We ran DFT-PBEsol on Ti5Cu3Al2 (P3m1) and found that its unit-cell volume is 149.0 Å³ and its number of atoms in the cell is 10.
When Ni₂OS (R3̄m) is calculated with PET-OMat-S (machine-learned potential), the conventional cell volume (hexagonal axes, 12 atoms) is 148.3 Å³ and the volume per atom is 12.36 Å³.
When Ti₂Cr₂C₃ (C2/m) is calculated with HISS, the volume of the unit cell (14 atoms) is 140.3 Å³.
When half-Heusler TiCoAs (F-43m) is calculated with OFR2, the unit cell volume is 170.9 Å³ and the number of formula units Z is 4.
When HfTaO₄ (P4̄m2) is calculated with revPBE, the unit cell volume (Z = 1) is 67.44 Å³.
When InV₂O₆ (C2/m) is calculated with DFT-r2SCAN, the unit cell volume is 205.7 Å³ and the number of atoms in the cell is 18.
When rock salt zirconium monoboride is calculated with TPSS, the unit-cell volume is 117.4 Å³ and the number of atoms in the cell is 8.
When Ta₃Mn₈Ga (P3m1) is calculated with DFT-r2SCAN, the unit cell volume (12 atoms) is 164.5 Å³.
We ran r2SCANh on BaBe2P2 (I4/mmm) and found that its unit cell volume is 180.4 Å³ and its number of formula units Z is 2.
We ran PET-OMAD-S (machine-learned potential) on TiTaCu2 (P-6m2) and found that its unit cell volume (Z = 1) is 57.88 Å³.
When Ag3Bi2PSe6 (P-3m1) is calculated with PET-MAD-S 1.6 (machine-learned potential), the unit cell volume is 279.3 Å³, the number of atoms in the cell is 12 and the volume per atom is 23.27 Å³.
When Mg₁₆Al₁₂Sn (I4̄3m) is calculated with DFT-r2SCAN, the unit cell volume is 1150 Å³ and the number of formula units Z is 2.
We ran MACE-MPA-0 (machine-learned potential) on AgTaO₃ (silver tantalate) (R3̄c) and found that its cell volume V (hexagonal axes, 30 atoms) is 375.1 Å³.
We ran vdW-DF-cx on C₂H₃As (Cmc2₁) and found that its cell volume is 331.0 Å³ and its number of atoms in the cell is 24.
When rutile vanadium dioxide is calculated with DFT-PBEsol, the unit cell volume (6 atoms) is 57.66 Å³.
When HfOsSi (Pnma) is calculated with DFT-r2SCAN, the volume of the unit cell is 190.1 Å³ and the number of formula units Z is 4.